## In₃Ir (P4₂/mnm)
DFT (r2SCAN) results
cell volume (16 atoms): 359.8 Å³

## tetragonal WSi2 (I4/mmm)
DFT (PBE) results
conventional cell volume (6 atoms): 82.25 Å³

## As₃Ge₂Si (C2/m)
optB86b-vdW results
conventional cell volume: 558.2 Å³
number of formula units Z: 4

## NaLi2F3 (I4/mmm)
hybrid DFT (HSE06) results
cell volume: 127.6 Å³
number of atoms in the cell: 12

## LuPb2AsS6 (P4/mmm)
DFT (PBEsol) results
volume of the conventional unit cell (10 atoms): 238.7 Å³

## FeCoPtNi (Pmmm)
EAM (force field) results
volume of the conventional unit cell: 46.91 Å³
number of atoms in the cell: 4
volume per atom: 11.73 Å³

## Na6OTe2 (P-3m1)
vdW-DF3-opt2 results
cell volume V: 207.5 Å³
number of atoms in the cell: 9
volume per atom: 23.05 Å³

## AsLaPRh₂ (I4mm)
DFT (r2SCAN) results
unit-cell volume (10 atoms): 184.3 Å³

## GaNiY₂ (P4/mmm)
MACE-MPA-0 (machine-learned potential) results
volume of the unit cell: 85.44 Å³
number of formula units Z: 1
volume per atom: 21.36 Å³

## GeBi2Te4 (R3m)
rVV10 results
unit cell volume (hexagonal axes): 716.6 Å³
number of atoms in the cell: 21

## Cs₂Pd₂PtS₄ (Fmmm)
DFT (PBEsol) results
volume of the conventional unit cell (36 atoms): 939.9 Å³
volume per atom: 26.11 Å³

## SrNdV2O5 (P4/mmm)
PET-OMat-S (machine-learned potential) results
unit cell volume (Z = 1): 119.9 Å³

## fluorite-type PtSn2 (Fm-3m)
DFT (r2SCAN) results
cell volume V: 271.8 Å³
number of atoms in the cell: 12

## Bi₂PSc₆ (P6̄2m)
MACE-MPA-0 (machine-learned potential) results
conventional cell volume: 200.6 Å³
number of atoms in the cell: 9
volume per atom: 22.29 Å³

## As₄CaCd₅ (P3̄m1)
BLYP results
unit cell volume: 255.6 Å³
number of formula units Z: 1

## NbO₅Ta (Pm)
DFT-LDA results
conventional cell volume: 94.81 Å³
number of formula units Z: 1
volume per atom: 13.54 Å³

## F₆MnNi (P3̄1c)
r²SCAN+U results
conventional cell volume: 176.6 Å³
number of formula units Z: 2

## InN₃Y₂ (C2/m)
MACE-MPA-0+D3(BJ) (machine-learned potential) results
unit cell volume: 331.4 Å³
number of formula units Z: 4
volume per atom: 13.81 Å³

## Ag₅Ni₄ (I4/mmm)
r²SCAN+rVV10 results
unit-cell volume: 254.3 Å³
number of formula units Z: 2
volume per atom: 14.13 Å³

## MnCo7 (P-6m2)
DFT (r2SCAN) results
remark: doubtful
unit cell volume: 88.69 Å³
number of atoms in the cell: 8

## C20H10F6 (C2/c)
r²SCAN+rVV10 results
cell volume: 1450 Å³
number of formula units Z: 4

## MgO₆PdV₂ (P1̄)
r²SCAN+U results
unit cell volume: 114.0 Å³
number of atoms in the cell: 10

## Al₃Cd (P6̄m2)
DFT (r2SCAN) results
volume of the conventional unit cell: 70.31 Å³
number of formula units Z: 1
volume per atom: 17.58 Å³

## VReTcP (I-4)
DFT (r2SCAN) results
volume of the unit cell: 425.0 Å³
number of formula units Z: 8